TiNb2SbTe6 (Fmm2) was studied in r²SCAN+rVV10, where its K_0 equals 94 GPa.
Within LAK, tetragonal tungsten(VI) oxide (P-42₁m, no. 113) (uniaxial [001] strain of -1.6%) (remark: doubtful) is found to have a directional harmonic mean hole mass ⟨1/m_h*⟩⁻¹ of 1.712 m_e.
monoclinic Sc₃CoBi (P2₁/m, no. 11) was studied in r2SCAN meta-GGA, where its formation energy equals -0.44 eV per atom.
Within r2SCAN meta-GGA, BaAg2IrF8 (P2/m) is found to have an E_hull of 67 meV per atom, a cohesive energy E_c of 3.96 eV per atom, a D_calc of 6.16 g/cm3 and a formation energy with SOC of -2.155 eV per atom.
Within r²SCAN+U, monoclinic KCo₂F₆ (C2/m, no. 12) is found to have an n-type DOS effective mass of 12 m_e, an effective density of states in the conduction band at room temperature of 1e+21 cm⁻³, a gap to the next-higher conduction band in the same spin channel of 0.00 eV, a hole effective mass m_p* of 9.0 m_e, a DOS effective mass m*_DOS (holes) of 12 m_e and a N_v at room temperature of 1e+21 cm⁻³.
tetragonal MgAg₂SnTe₄ (I-4, no. 82) was studied in DFT-LDA, where its formation energy equals -0.18 eV per atom.
Within r²SCAN with HSE06 band edges, F on Se's site in RuSe2 (Pa-3) (in the growth that favours it most) is found to have a charge-state +1 formation energy (E_F at the VB maximum) of 0.41 eV, a charge-state 0 formation energy (E_F at the VB maximum) of 1.44 eV and a charge-state -1 formation energy (E_F at the VB maximum) of 2.89 eV.
Within r2SCAN meta-GGA, cubic Sc₂FeCu (Fm-3m, no. 225) is found to have an average Bader volume of Sc of 11.3 Å3, an average Bader volume of Fe of 21.9 Å3 and an average Bader volume of Cu of 21.2 Å3.